{"formula": "Fe₃Ni₃Ge₂", "sg": "R3m", "xc": "r2SCAN", "volume of the unit cell (hexagonal axes) [Å³]": 281.0, "number of formula units Z": 3}
{"formula": "AgZn₂AlO₄", "sg": "I4̄2m", "xc": "PBEsol", "unit cell volume (Z = 2) [Å³]": 193.0}
{"formula": "SbBN₂", "sg": "Amm2", "xc": "rev-vdW-DF2", "unit cell volume (Z = 8) [Å³]": 406.9}
{"formula": "Ge₈Si₇C", "sg": "R3m", "xc": "PET-OMAD-S (machine-learned potential)", "unit cell volume (hexagonal axes, 48 atoms) [Å³]": 963.4, "volume per atom [Å³]": 20.07}
{"formula": "La2S2Se", "sg": "Immm", "xc": "PET-OMAD-S (machine-learned potential)", "cell volume [Å³]": 326.6, "number of formula units Z": 2, "volume per atom [Å³]": 32.66}
{"formula": "Hf₂TaZr₃N₆", "sg": "R32", "xc": "SevenNet-l3i5 (machine-learned potential)", "unit cell volume (hexagonal axes, Z = 3) [Å³]": 422.7}
{"formula": "beta-MoSi₂", "xc": "PBEsol", "cell volume [Å³]": 119.4, "number of atoms in the cell": 9}
{"formula": "Ni₂AlSi₃", "sg": "P4̄m2", "xc": "r2SCAN", "unit cell volume [Å³]": 79.44, "number of atoms in the cell": 6}